{"formula": "VSCl", "sg": "F-43m", "xc": "r2SCAN+rVV10", "unit cell volume [Å³]": 917.3, "number of atoms in the cell": 48, "volume per atom [Å³]": 19.11}
{"formula": "tetragonal CsAuCl3 perovskite", "sg": "I4/mmm", "xc": "r2SCAN+rVV10", "unit cell volume (Z = 4) [Å³]": 582.0}
{"formula": "SnSSe", "sg": "P-3m1", "xc": "vdW-DF3-opt2", "unit cell volume (Z = 2) [Å³]": 146.6}
{"formula": "Ru2CaKO8", "sg": "P-3m1", "xc": "r2SCAN", "unit cell volume [Å³]": 224.0, "number of atoms in the cell": 12}
{"formula": "AlScO3", "sg": "R3c", "xc": "rigid-ion Morse (force field)", "unit cell volume (hexagonal axes, 30 atoms) [Å³]": 301.2}
{"formula": "fcc Ca", "sg": "Fm-3m", "xc": "PET-OMAD-S (machine-learned potential)", "unit cell volume (4 atoms) [Å³]": 162.0, "volume per atom [Å³]": 40.50}
{"formula": "monoclinic Cu2GeS3", "sg": "Cc", "xc": "r2SCAN", "unit cell volume [Å³]": 438.5, "number of atoms in the cell": 24, "volume per atom [Å³]": 18.27}
{"formula": "Ti2TaAu", "sg": "Fm-3m", "xc": "r2SCAN", "unit cell volume (Z = 4) [Å³]": 266.6, "volume per atom [Å³]": 16.66}
{"formula": "CoLaO3", "sg": "C2/c", "xc": "r2SCAN+U", "unit cell volume (20 atoms) [Å³]": 237.4}
{"formula": "MgLu2O4", "sg": "I4/mmm", "xc": "SevenNet-l3i5 (machine-learned potential)", "unit cell volume (Z = 2) [Å³]": 164.3}
{"formula": "1T-TiTe2", "sg": "P-3m1", "xc": "revPBE+D3", "unit cell volume [Å³]": 72.63, "number of formula units Z": 1}
{"formula": "L12 SnNi3", "sg": "Pm-3m", "xc": "PET-OMAD-S (machine-learned potential)", "unit cell volume [Å³]": 49.70, "number of atoms in the cell": 4}
{"formula": "NiAs-type MgTe", "sg": "P63/mmc", "xc": "r2SCAN", "unit cell volume (4 atoms) [Å³]": 105.3}
{"formula": "Ca5Si3", "sg": "I4/mcm", "xc": "r2SCAN", "unit cell volume [Å³]": 862.4, "number of formula units Z": 4, "volume per atom [Å³]": 26.95}
{"formula": "frankdicksonite (BaF2)", "xc": "PBE+D3(BJ)", "unit cell volume (12 atoms) [Å³]": 242.1}
{"formula": "EuK6I8", "sg": "Fm-3m", "xc": "r2SCAN+rVV10", "unit cell volume (60 atoms) [Å³]": 2716}
{"formula": "CuLiS2", "sg": "Cccm", "xc": "r2SCAN", "unit cell volume [Å³]": 255.7, "number of atoms in the cell": 16}
{"formula": "NaIn(TeO3)2", "sg": "Pbca", "xc": "r2SCAN0", "unit cell volume [Å³]": 1188, "number of atoms in the cell": 80, "volume per atom [Å³]": 14.85}
{"formula": "Cu4Zr3Si2", "sg": "P-62m", "xc": "HSE06", "unit cell volume [Å³]": 139.7, "number of formula units Z": 1, "volume per atom [Å³]": 15.52}
{"formula": "AlOF", "sg": "Pmmn", "xc": "PET-OMat-S+D3(BJ) (machine-learned potential)", "unit cell volume (6 atoms) [Å³]": 61.00, "volume per atom [Å³]": 10.17}
{"formula": "GaCuYMg", "sg": "F-43m", "xc": "LDA", "unit cell volume (Z = 4) [Å³]": 285.6}
{"formula": "SnIn5", "sg": "C2/m", "xc": "HSE12s", "unit cell volume (12 atoms) [Å³]": 321.2}
{"formula": "PtY4PS2", "sg": "P2/m", "xc": "r2SCAN", "unit cell volume (8 atoms) [Å³]": 180.5}
{"formula": "Bi2O2Se", "sg": "R-3m", "xc": "optB88-vdW", "unit cell volume (hexagonal axes) [Å³]": 309.6, "number of atoms in the cell": 15}
{"formula": "SnCd2S4", "sg": "I-42m", "xc": "r2SCAN", "unit cell volume (Z = 2) [Å³]": 375.5, "volume per atom [Å³]": 26.82}
{"formula": "Y6Sn2ON", "sg": "Fm-3m", "xc": "r2SCAN", "unit cell volume (40 atoms) [Å³]": 870.0}
{"formula": "Ba5IrGeBi", "sg": "Fmmm", "xc": "r2SCAN", "unit cell volume (Z = 8) [Å³]": 2432}
{"formula": "Al3Ti4", "sg": "P63/m", "xc": "PBEsol", "unit cell volume (Z = 2) [Å³]": 223.4, "volume per atom [Å³]": 15.96}
{"formula": "ZnInGaS4", "sg": "I-4", "xc": "MACE-MPA-0 (machine-learned potential)", "unit cell volume [Å³]": 326.6, "number of formula units Z": 2}
{"formula": "NdCaCsBr6", "sg": "P-31c", "xc": "r2SCAN+rVV10", "unit cell volume [Å³]": 734.0, "number of formula units Z": 2, "volume per atom [Å³]": 40.78}
{"formula": "rock-salt TaC", "sg": "Fm-3m", "xc": "PBE", "unit cell volume (8 atoms) [Å³]": 89.64}
{"formula": "W2Ti2CN3", "sg": "Pmm2", "xc": "r2SCAN+SOC", "unit cell volume (Z = 1) [Å³]": 80.97}